DFT results

## Zr2ON2 (No. 139)
DFT (r2SCAN) results
absolute value of the nuclear quadrupole coupling constant of oxygen: 0.078 MHz
highest NQR transition frequency for O: 0.023 MHz
EFG V_zz (N): -0.008 ×10²¹ V/m²
η of the EFG at N: 0.00
absolute value of the nuclear quadrupole coupling constant of nitrogen: 0.0042 MHz
highest NQR transition frequency for N: 0.0031 MHz

## Ti2Ta3Nb2 (C2/m)
DFT (r2SCAN) results
absolute value of the nuclear quadrupole coupling constant of niobium: 13.3 MHz
highest NQR transition frequency for Nb: 2.14 MHz

## CaCuSn2 (No. 11)
DFT (r2SCAN) results
absolute value of the nuclear quadrupole coupling constant of copper: 7.66 MHz
highest NQR transition frequency for Cu: 3.90 MHz

## K2YbMoO4(PO4) (No. 73)
DFT (r2SCAN) results
absolute value of the nuclear quadrupole coupling constant of molybdenum: 1.69 MHz
highest NQR transition frequency for Mo: 0.466 MHz
EFG V_zz (P): 1.74 ×10²¹ V/m²
η of the EFG at P: 0.09

## Pr2Pd2In (No. 127)
DFT (r2SCAN) results
absolute value of the nuclear quadrupole coupling constant of indium: 125 MHz
highest NQR transition frequency for In: 20.8 MHz

## Zr2MoRu5B2 (No. 127)
DFT (r2SCAN) results
absolute value of the nuclear quadrupole coupling constant of molybdenum: 0.207 MHz
highest NQR transition frequency for Mo: 0.062 MHz
EFG V_zz (B): 0.03 ×10²¹ V/m²

## C2H18CoN2O12S2 (P-1)
r2SCAN+U+rVV10 results
absolute value of the nuclear quadrupole coupling constant of sulfur: 1.84 MHz
highest NQR transition frequency for S: 0.975 MHz

## C8H9ClN4O (No. 2)
r2SCAN+rVV10 results
absolute value of the nuclear quadrupole coupling constant of chlorine: 7.59 MHz
highest NQR transition frequency for Cl: 3.92 MHz

## Sr2MgRh4As3 (No. 115)
DFT (r2SCAN) results
absolute value of the nuclear quadrupole coupling constant of magnesium: 0.652 MHz
highest NQR transition frequency for Mg: 0.196 MHz

## Sr2Zn3Ga2 (C2/m)
DFT (r2SCAN) results
absolute value of the nuclear quadrupole coupling constant of gallium: 18.1 MHz
highest NQR transition frequency for Ga: 9.08 MHz

## ZnCoI4 (I41/a)
r2SCAN+U+rVV10 results
absolute value of the nuclear quadrupole coupling constant of cobalt: 3.11 MHz
highest NQR transition frequency for Co: 0.667 MHz
EFG V_zz (I): -37.7 ×10²¹ V/m²
η of the EFG at I: 0.68
absolute value of the nuclear quadrupole coupling constant of iodine: 627 MHz
highest NQR transition frequency for I: 175 MHz

## CsLaGe2O6 (C2/c)
DFT (r2SCAN) results
absolute value of the nuclear quadrupole coupling constant of lanthanum: 111 MHz
highest NQR transition frequency for La: 23.7 MHz
EFG V_zz (Ge): -10.5 ×10²¹ V/m²
η of the EFG at Ge: 0.07
absolute value of the nuclear quadrupole coupling constant of germanium: 49.9 MHz
highest NQR transition frequency for Ge: 8.31 MHz

## Rb2CaTa2O7 (No. 139)
DFT (r2SCAN) results
absolute value of the nuclear quadrupole coupling constant of calcium: 0.229 MHz
highest NQR transition frequency for Ca: 0.049 MHz
EFG V_zz (Ta): -26.6 ×10²¹ V/m²
η of the EFG at Ta: 0.00
absolute value of the nuclear quadrupole coupling constant of tantalum: 2037 MHz
highest NQR transition frequency for Ta: 436 MHz

## Mn2NiRh9 (No. 123)
DFT (r2SCAN) results
absolute value of the nuclear quadrupole coupling constant of nickel: 1.72 MHz
highest NQR transition frequency for Ni: 0.860 MHz

## lanthanum indate (No. 74)
DFT (r2SCAN) results
absolute value of the nuclear quadrupole coupling constant of indium: 73.1 MHz
highest NQR transition frequency for In: 11.2 MHz

## HfZrMnRu (P4mm)
DFT (r2SCAN) results
absolute value of the nuclear quadrupole coupling constant of zirconium: 4.69 MHz
highest NQR transition frequency for Zr: 1.41 MHz
EFG V_zz (Mn): 0.03 ×10²¹ V/m²
EFG V_zz (Ru): 1.58 ×10²¹ V/m²
η of the EFG at Ru: 0.00
absolute value of the nuclear quadrupole coupling constant of ruthenium: 17.5 MHz

## TiMnPt6 (No. 194)
DFT (r2SCAN) results
absolute value of the nuclear quadrupole coupling constant of manganese: 0.917 MHz
highest NQR transition frequency for Mn: 0.274 MHz

## RbLuCuSe3 (No. 63)
r2SCAN+rVV10 results
absolute value of the nuclear quadrupole coupling constant of lutetium: 498 MHz
highest NQR transition frequency for Lu: 106 MHz
EFG V_zz (Cu): -2.91 ×10²¹ V/m²
η of the EFG at Cu: 0.11
absolute value of the nuclear quadrupole coupling constant of copper: 15.5 MHz
highest NQR transition frequency for Cu: 7.77 MHz

## LaRuGe3 (No. 107)
DFT (r2SCAN) results
absolute value of the nuclear quadrupole coupling constant of ruthenium: 16.3 MHz
highest NQR transition frequency for Ru: 4.88 MHz

## Sr2MgNi3As4 (No. 115)
DFT (r2SCAN) results
absolute value of the nuclear quadrupole coupling constant of magnesium: 0.244 MHz
highest NQR transition frequency for Mg: 0.073 MHz

## C10H8I2N2Pd (No. 15)
r2SCAN+rVV10 results
absolute value of the nuclear quadrupole coupling constant of iodine: 1056 MHz
highest NQR transition frequency for I: 316 MHz

## barium oxide (No. 194)
r2SCAN+rVV10 results
absolute value of the nuclear quadrupole coupling constant of oxygen: 0.227 MHz
highest NQR transition frequency for O: 0.068 MHz

## LiGaW2O8 (P2/c)
DFT (r2SCAN) results
absolute value of the nuclear quadrupole coupling constant of gallium: 9.19 MHz
highest NQR transition frequency for Ga: 5.06 MHz
EFG V_zz (W): 19.9 ×10²¹ V/m²
η of the EFG at W: 0.72

## Rb2Sc2PaTe6 (No. 12)
r2SCAN+rVV10 results
absolute value of the nuclear quadrupole coupling constant of scandium: 1.62 MHz
highest NQR transition frequency for Sc: 0.345 MHz